Calculations on FeGe2 in I4/mcm with r2SCAN+D4 yield a unit cell volume of 169.8 Å³ and a number of formula units Z of 4.
With DFT-PBEsol, we obtain for BiCaO3 in R-3, no. 148 a cell volume (hexagonal axes) of 450.5 Å³ and a number of formula units Z of 6.
Calculations on Mg3Tm in Pm-3m, no. 221 with r2SCAN+rVV10 yield a unit cell volume (4 atoms) of 102.2 Å³.
With MACE-MPA-0 (machine-learned potential), we obtain for FeIr5 in Cm, no. 8 a conventional cell volume (12 atoms) of 169.2 Å³ and a volume per atom of 14.10 Å³.
With DFT-PBE, we obtain for PtSeSn in Pmn2_1, no. 31 a unit cell volume (Z = 2) of 133.9 Å³.
With MS1, we obtain for ClCsF6 in R-3, no. 148 a volume of the conventional unit cell (hexagonal axes) of 433.6 Å³ and a number of formula units Z of 3.
With DFT-r2SCAN, we obtain for In2Sn in C2/m a volume of the conventional unit cell of 320.4 Å³ and a number of formula units Z of 4.
Calculations on PtWCl6 in P-3 with r2SCAN+rVV10 yield a unit-cell volume (Z = 10) of 1827 Å³ and a volume per atom of 22.84 Å³.
With PET-OMat-S (machine-learned potential), we obtain for zinc-blende titanium carbide a unit cell volume (8 atoms) of 106.2 Å³ and a volume per atom of 13.28 Å³.
With r2SCAN+rVV10, we obtain for AsBr6Cs2Hg in Fm-3m, no. 225 a conventional cell volume (Z = 4) of 1357 Å³.
With r2SCAN+U, we obtain for AcGa4Mn3O12 in Im-3, no. 204 a cell volume (40 atoms) of 414.4 Å³.
With DFT-r2SCAN, we obtain for In2OY4 in P2_1/m, no. 11 a volume of the unit cell of 370.3 Å³, a number of formula units Z of 2 and a volume per atom of 26.45 Å³.
With DFT-r2SCAN, we obtain for AuCu3-type Tl3Y a unit-cell volume (4 atoms) of 106.0 Å³.
With LAK, we obtain for MnAl (manganese aluminum) in Pm-3m, no. 221 a cell volume V (2 atoms) of 28.83 Å³.
With DFT-PBEsol, we obtain for C2N2TiV3 in I4/mmm, no. 139 a unit cell volume of 140.8 Å³, a number of atoms in the cell of 16 and a volume per atom of 8.802 Å³.
With DFT-PBE, we obtain for Ta2SiN in P4/mmm a unit cell volume of 56.11 Å³ and a number of formula units Z of 1.
With DFT-PBEsol, we obtain for AuNb6Ta in Pm-3, no. 200 a volume of the unit cell of 141.1 Å³, a number of atoms in the cell of 8 and a volume per atom of 17.63 Å³.
With DFT-HSE06, we obtain for AgLiRb2Te2 in P-4m2, no. 115 a unit-cell volume of 197.6 Å³ and a number of formula units Z of 1.
Calculations on K2O3Pd in C2/m, no. 12 with DFT-PBEsol yield a unit cell volume of 332.3 Å³ and a number of formula units Z of 4.
Calculations on Ba2MoO6Zn in Fm-3m, no. 225 with DFT-r2SCAN yield a unit-cell volume of 534.9 Å³ and a number of atoms in the cell of 40.
Calculations on Co4Ir4Nb3Rh in P2/m, no. 10 with PET-OMat-S (machine-learned potential) yield a volume of the conventional unit cell (Z = 1) of 166.6 Å³ and a volume per atom of 13.88 Å³.
With PET-OMat-S+D3(BJ) (machine-learned potential), we obtain for C3H3BrN2S3 in P2_1/m, no. 11 a unit cell volume of 387.3 Å³ and a number of atoms in the cell of 24.
With DFT-PBEsol, we obtain for CNNbTi in P2_1/m, no. 11 a cell volume V of 81.67 Å³ and a number of formula units Z of 2.
With r2SCAN+D3(BJ), we obtain for Ga6SSe3Te2 in Cm, no. 8 a unit cell volume of 632.5 Å³ and a number of formula units Z of 2.